Calculated properties

formula & symmetry & system & theory & remark & result \\
\hline
wurtzite zinc oxide & P6$_3$mc & complex of zinc-site tin and zinc-site tin (SnZn–SnZn) & HSE06 & at or just beyond a band edge in HSE06 & transition level (+2/0) above E$_v$ 2.67 eV; transition level (+2/0) below E$_c$ -0.14 eV \\
orthorhombic perovskite lanthanum scandate & - & scandium-site zirconium (ZrSc) & r²SCAN with HSE06 band edges & further charges may be stable & donor level (+1/0) above E$_v$ 5.17 eV; donor ionization energy (+1/0) 0.67 eV \\
y-yttrium disilicate & - & oxygen-site chlorine (ClO), 4f position, fractional coordinates 0.33, 0.08, 0.59 & HSE06 & further charges may be stable & transition level (+1/-1) above E$_v$ 5.41 eV; transition level (+1/-1) below E$_c$ 1.66 eV \\
trigonal barium magnesium antimonide (BaMg$_2$Sb$_2$) & P$\bar{3}$m1 & magnesium-site nickel (NiMg) & r²SCAN+rVV10 with HSE06 band edges & - & donor level (+1/0) above E$_v$ 0.05 eV; donor ionization energy (+1/0) 1.31 eV; acceptor ionization energy (0/-1) 0.81 eV; acceptor level (0/-1) below E$_c$ 0.55 eV \\
tetragonal In$_2$TeSe$_4$ & I4/m & selenium-site fluorine (FSe) & r²SCAN+rVV10 with HSE06 band edges & - & transition level (+1/-1) above E$_v$ 1.21 eV; transition level (+1/-1) below E$_c$ 0.84 eV \\
Ruddlesden–Popper Ba$_3$Sn$_2$O$_7$ & - & missing tin atom (VSn) & r²SCAN with HSE06 band edges & - & transition level (+4/+3) above E$_v$ 0.23 eV; transition level (+4/+3) below E$_c$ 3.31 eV; triple donor level (+3/+2) above E$_v$ 0.86 eV; triple donor level (+3/+2) below E$_c$ 2.68 eV; double donor level (+2/+1) above E$_v$ 0.96 eV; double donor level (+2/+1) below E$_c$ 2.58 eV \\
CaAl2Si2-type BaCd$_2$As$_2$ & - & arsenic-site oxygen (OAs) & HSE06 & - & transition level (+1/-1) above E$_v$ 0.66 eV; transition level (+1/-1) below E$_c$ 0.33 eV \\
monoclinic magnesium zinc oxide (Mg$_5$ZnO$_6$) & C2/m & magnesium self-interstitial (Mg$_{\mathrm{i}}$) & DD-RSH-CAM & further charges may be stable & double donor level (+2/+1) above E$_v$ 6.10 eV; double donor level (+2/+1) below E$_c$ 1.33 eV; donor level (+1/0) above E$_v$ 6.44 eV; donor ionization energy (+1/0) 1.00 eV \\
bixbyite In2O3 & Ia-3 & C on O's site next to Si on In's site & r2SCAN & the host may rearrange around C_O–Si_In(+7); C_O–Si_In(+7) may not be converged; C_O–Si_In(+5) has rearranged away from the named sites; C_O–Si_In(+5) may not be converged & transition level (+7/+5) above E$_v$ -0.06 eV \\
monoclinic HfO2 & P21/c & F on O's site next to Y on Hf's site & r2SCAN & at or just beyond a band edge in HSE06 & double acceptor level (-1/-2) above E$_v$ 4.93 eV \\
barylite-1O (BaBe$_2$Si$_2$O$_7$) & - & missing beryllium atom (VBe) & r²SCAN with HSE06 band edges & further charges may be stable & double acceptor level (-1/-2) above E$_v$ 2.25 eV; double acceptor level (-1/-2) below E$_c$ 5.38 eV \\
tetragonal Li$_5$La$_5$Si$_4$N$_{12}$ & P$\bar{4}$b2 & nitrogen-site carbon (CN), at (x, y, z) = (0.21, 0.71, 0), Wyckoff 4g & HSE06 & - & donor level (+1/0) above E$_v$ 0.84 eV; donor ionization energy (+1/0) 2.70 eV; acceptor ionization energy (0/-1) 1.38 eV; acceptor level (0/-1) below E$_c$ 2.15 eV \\
monoclinic HfSnSi$_2$O$_7$ & C2 & oxygen-site nitrogen (NO), Wyckoff position 2b at (0, 0.63, 0.5) & HSE06 & - & transition level (+1/-1) above E$_v$ 1.40 eV; transition level (+1/-1) below E$_c$ 2.76 eV \\
Ti2Pt2SnSi & Pm & Sn vacancy, site 1b at 0.37 0.5 0.62 & r²SCAN with HSE06 band edges & further charges may be stable & double acceptor level (-1/-2) above E$_v$ 0.94 eV; double acceptor level (-1/-2) below E$_c$ 0.49 eV \\
monoclinic palladium selenite & P2$_1$/m & missing oxygen atom (VO), 4f position, fractional coordinates 0.3, 0.54, 0.29 & DD-RSH-CAM & - & acceptor ionization energy (0/-1) 3.73 eV; acceptor level (0/-1) below E$_c$ 0.75 eV \\
HZO & Pc & complex of hafnium-site lanthanum and zirconium-site lanthanum (LaHf–LaZr), chemically ordered alloy & PBE0 & - & transition level (0/-2) above E$_v$ 1.54 eV \\
orthorhombic magnesium palladium platinum oxide (MgPd$_2$PtO$_6$) & Cmmm & hydrogen interstitial (H$_{\mathrm{i}}$) & r²SCAN with HSE06 band edges & - & donor level (+1/0) above E$_v$ 0.47 eV; donor ionization energy (+1/0) 0.02 eV \\
CuPN2 & I-42d & S on N's site & HSE06 & - & transition level (+1/-1) above E$_v$ 2.38 eV; transition level (+1/-1) below E$_c$ 0.90 eV \\
SrB2O4 & Pbcn & interstitial H & r²SCAN with HSE06 band edges & - & transition level (+1/-1) above E$_v$ 3.96 eV; transition level (+1/-1) below E$_c$ 2.87 eV \\
lithiowodginite (LiTa$_3$O$_8$) & - & tantalum-site tungsten (WTa), site (0.24, 0.09, 0.75), multiplicity 8, Wyckoff letter f & DD-RSH-CAM & - & donor level (+1/0) above E$_v$ 4.42 eV; donor ionization energy (+1/0) 1.66 eV; acceptor ionization energy (0/-1) 4.86 eV; acceptor level (0/-1) below E$_c$ 1.22 eV; double acceptor level (-1/-2) above E$_v$ 5.37 eV; double acceptor level (-1/-2) below E$_c$ 0.71 eV \\
CdAl4As4Se & R3m & Al vacancy, site 3a at 0 0 0.59 & r²SCAN with HSE06 band edges & further charges may be stable & donor level (+1/0) above E$_v$ 0.56 eV; donor ionization energy (+1/0) 1.68 eV; acceptor ionization energy (0/-1) 0.74 eV; acceptor level (0/-1) below E$_c$ 1.50 eV; triple acceptor level (-2/-3) above E$_v$ 1.61 eV; triple acceptor level (-2/-3) below E$_c$ 0.62 eV \\
monoclinic Zr(PO$_4$)F & C2/c & fluorine-site sulfur (SF) & HSE06 & further charges may be stable & transition level (+3/+1) above E$_v$ 1.57 eV; transition level (+3/+1) below E$_c$ 4.56 eV; donor level (+1/0) above E$_v$ 2.02 eV; donor ionization energy (+1/0) 4.11 eV; acceptor ionization energy (0/-1) 2.81 eV; acceptor level (0/-1) below E$_c$ 3.32 eV \\
ScSbTe3 & Pnma & interstitial Sc & HSE06 & - & triple donor level (+3/+2) above E$_v$ 0.67 eV; triple donor level (+3/+2) below E$_c$ 0.48 eV; transition level (+2/0) above E$_v$ 0.80 eV; transition level (+2/0) below E$_c$ 0.35 eV \\
cubic intermetallic Y$_3$Au$_3$Bi$_4$ & I$\bar{4}$3d & bismuth-site oxygen (OBi) & r²SCAN+rVV10 with HSE06 band edges & further charges may be stable & transition level (+1/-1) above E$_v$ 0.24 eV; transition level (+1/-1) below E$_c$ 0.50 eV; double acceptor level (-1/-2) above E$_v$ 0.57 eV; double acceptor level (-1/-2) below E$_c$ 0.18 eV; triple acceptor level (-2/-3) above E$_v$ 0.65 eV; triple acceptor level (-2/-3) below E$_c$ 0.09 eV \\